First-principles data

[r²SCAN] ordered Ba0.25Sr0.75NiSi in I4mm, ε_biax = +2.25% in the (100) plane (remark: doubtful): strain-induced change in total energy = 4.801 meV per atom
[r²SCAN] ordered Hf0.5Zr0.5O2 in Cmmm, under biaxial strain of +1.5% in the (100) plane, other dimensions fixed: strain-induced change in total energy = 9.980 meV per atom, mean in-plane stress (negative in compression) = 8.521 GPa
[r²SCAN] γ-trisilicon tetranitride in Fd-3m, +2.4% [001] uniaxial strain, lateral dimensions fixed: strain-induced change in total energy = 7.704 meV per atom, uniaxial stress σ (positive in tension) = 12.68 GPa
[PET-MAD-S 1.6 (machine-learned potential)] Mo4IrRhCu2 in P4/mmm, ε_biax = -4.5% in the (001) plane: strain-induced change in total energy = 77.66 meV per atom, mean in-plane stress (negative in compression) = -22.26 GPa
[vdW-DF-cx] Ca2Au2AsP in P3m1, +3.6% shear strain between [0001] and [11-20]: strain-induced change in total energy = 2.509 meV per atom, shear stress τ = 1.050 GPa
[PET-OMat-S (machine-learned potential)] Fe3GaN in Cmcm, +1.5% biaxial strain in the (001) plane, other dimensions held: strain-induced change in total energy = 5.135 meV per atom, mean in-plane stress (negative in compression) = 4.812 GPa
[SevenNet-l3i5 (machine-learned potential)] YGeTaO6 in P312, ε_biax = -3% in the (0001) plane: strain-induced change in total energy = 22.60 meV per atom, mean in-plane stress (negative in compression) = -9.726 GPa
[MACE-MPA-0 (machine-learned potential)] Ca5Ir3S12 in P-62m, +1.6% [1-100] uniaxial strain, lateral dimensions fixed: strain-induced change in total energy = 1.237 meV per atom, uniaxial stress σ (positive in tension) = 1.180 GPa
[GGA-PBEsol] Fr6Se2IBr in P-6m2, -2% biaxial strain in the (0001) plane: strain-induced change in total energy = 2.180 meV per atom, mean in-plane stress (negative in compression) = -0.315 GPa
[SCAN] RbMgAgTe2 in I-4m2, -1% uniaxial strain parallel to [001]: strain-induced change in total energy = 0.369 meV per atom, uniaxial stress σ (positive in tension) = -0.324 GPa
[r²SCAN] K2CaCl4 in C2/m, ε_biax = +2% in the (010) plane: strain-induced change in total energy = 2.721 meV per atom, mean in-plane stress (negative in compression) = 0.732 GPa
[N12] ordered Sn0.5Si0.5O2 in I-4, -2.4% uniaxial strain parallel to [100]: strain-induced change in total energy = 1.810 meV per atom, uniaxial stress σ (positive in tension) = -0.929 GPa
[Stillinger-Weber (force field)] ordered Cd0.625Hg0.375S in P3m1, ε_biax = +0.8% in the (11-20) plane: strain-induced change in total energy = 1.225 meV per atom, mean in-plane stress (negative in compression) = 0.979 GPa
[r2SCAN+SOC] CuAuSn in I4/mmm, ε_biax = +2% in the (001) plane (remark: doubtful): strain-induced change in total energy = 4.567 meV per atom
[PET-OMat-S (machine-learned potential)] altaite (lead monotelluride), +0.75% uniaxial strain parallel to [110]: strain-induced change in total energy = 0.216 meV per atom, uniaxial stress σ (positive in tension) = 0.252 GPa
[GGA-PBEsol] LaCuO2 in P63/mmc, ε_biax = -0.5% in the (0001) plane: strain-induced change in total energy = 0.648 meV per atom, mean in-plane stress (negative in compression) = -0.880 GPa
[r2SCAN+D3(BJ)-ATM] AgCuMgSnTe4 in I-4, +2% uniaxial strain parallel to [001]: strain-induced change in total energy = 1.120 meV per atom, uniaxial stress σ (positive in tension) = 0.589 GPa
[PET-OMat-S (machine-learned potential)] BaEuCu2Se2F2 in P4mm, ε_biax = -2% in the (001) plane: strain-induced change in total energy = 3.759 meV per atom, mean in-plane stress (negative in compression) = -1.597 GPa
[r2SCAN+D3(BJ)] InSiTe3 in P-31m, -2.4% [1-100] uniaxial strain, lateral dimensions fixed: strain-induced change in total energy = 4.900 meV per atom, uniaxial stress σ (positive in tension) = -2.160 GPa
[SevenNet-0 (machine-learned potential)] 21H-SiC in P3m1, -1% biaxial strain in the (0001) plane: strain-induced change in total energy = 3.249 meV per atom, mean in-plane stress (negative in compression) = -5.055 GPa
[LDA] YHBrI in P63mc, +1% uniaxial strain parallel to [0001]: strain-induced change in total energy = 0.146 meV per atom, uniaxial stress σ (positive in tension) = 0.286 GPa
[PET-OMat-S (machine-learned potential)] BeZnSe2 in Cm, -0.8% uniaxial strain along [010]: strain-induced change in total energy = 0.419 meV per atom, uniaxial stress σ (positive in tension) = -0.805 GPa
[GGA-PBEsol] Ag2ZnSiO4 in Pc, +0.5% uniaxial strain along [001]: strain-induced change in total energy = 0.045 meV per atom, uniaxial stress σ (positive in tension) = 0.247 GPa
[Stillinger-Weber (force field)] ordered Cd0.75Hg0.25S0.5Se0.5 in R3m, ε_biax = +2% in the (10-10) plane: strain-induced change in total energy = 7.253 meV per atom, mean in-plane stress (negative in compression) = 2.162 GPa